First-principles data

compound, symmetry, method, result
Sr2CdBi2, Cmc2_1, r2SCAN, conventional cell volume 714.8 Å³; number of atoms in the cell 20; volume per atom 35.74 Å³
In4GaAs5, Imm2, PET-MAD-S 1.6+D3(BJ) (machine-learned potential), unit cell volume 536.5 Å³; number of formula units Z 2
Hf3SeS5, R3, r2SCAN+D3(BJ), "volume of the unit cell (hexagonal axes, 27 atoms) 618.1 Å³"
cooperite (platinum(II) sulfide), -, r2SCAN, unit cell volume 75.12 Å³; number of atoms in the cell 4
TaCu2, I4/mmm, optPBE-vdW, volume of the unit cell (Z = 2) 85.63 Å³
HfZr3N2, P-3m1, PBEsol, unit cell volume 189.2 Å³; number of formula units Z 2
ThPb, R-3m, PBEsol, "conventional cell volume (hexagonal axes, 6 atoms) 174.5 Å³"
LaMg2Zn2Sn2, R-3m, r2SCAN, volume of the unit cell (hexagonal axes) 480.3 Å³; number of atoms in the cell 21
Sn4Te4SeS, P2/m, vdW-DF2, conventional cell volume (10 atoms) 341.6 Å³; volume per atom 34.16 Å³
sodium orthoborate (Na3BO3), P2_1/c, r2SCAN, cell volume (Z = 4) 333.8 Å³
AgZn2GaS4, I-42m, r2SCAN+rVV10, cell volume V (16 atoms) 324.0 Å³
Cu3Co5, Pmm2, PBEsol, cell volume V (8 atoms) 85.98 Å³
MgCd3Te4, Pm, PET-OMat-S (machine-learned potential), cell volume V 286.9 Å³; number of formula units Z 1
BaMgAsBr, P4/nmm, vdW-DF3-opt1, conventional cell volume 228.0 Å³; number of formula units Z 2
RbSrCl3, P4/mbm, mBEEF, unit cell volume (Z = 2) 347.8 Å³
Ir8Pd3Hg3CdGa3Al6, Pmm2, PBEsol, cell volume (24 atoms) 357.4 Å³
YAgGa, C2/m, HSE06, unit cell volume 255.1 Å³; number of formula units Z 4
Ba3FeGe5O14, C2, r2SCAN+U, unit cell volume 672.5 Å³; number of atoms in the cell 46; volume per atom 14.62 Å³
AuV3O6, Cmc21, r2SCAN+U, conventional cell volume 1765 Å³; number of formula units Z 16; volume per atom 11.03 Å³
Nb6InBi, Pm-3, r2SCAN, unit cell volume 151.8 Å³; number of formula units Z 1
LuRuS2, R-3m, PBE, "unit-cell volume (hexagonal axes, 12 atoms) 200.9 Å³"
Ag2Co5Cu, Cmmm, LDA, cell volume (16 atoms) 187.0 Å³; volume per atom 11.69 Å³
Sr2Si3Al5, P-4m2, WC, conventional cell volume 208.5 Å³; number of atoms in the cell 10
Be8ZrTa3, Fmmm, HSE06, cell volume V (Z = 4) 565.9 Å³; volume per atom 11.79 Å³
cherepanovite (rhodium monoarsenide), -, r2SCAN, cell volume V 124.9 Å³; number of atoms in the cell 8; volume per atom 15.61 Å³
cobalt ditelluride (CoTe2), P-3m1, rev-vdW-DF2, unit cell volume (3 atoms) 67.28 Å³
δ-vanadium nitride, -, LDA, volume of the conventional unit cell (8 atoms) 66.09 Å³
NiPt3Ag2, P-3m1, r2SCAN, unit cell volume (Z = 1) 91.20 Å³; volume per atom 15.20 Å³
SnSiO4, Cmmm, r2SCAN, unit-cell volume 118.6 Å³; number of atoms in the cell 12
titanium dioxide (TiO2), P3_221, rigid-ion Morse (force field), cell volume V 172.7 Å³; number of formula units Z 3
MnRuP, Pnma, r2SCAN, cell volume V (12 atoms) 162.1 Å³; volume per atom 13.51 Å³
Sn2Pb2S3Se, Cm, AM05, conventional cell volume (16 atoms) 406.8 Å³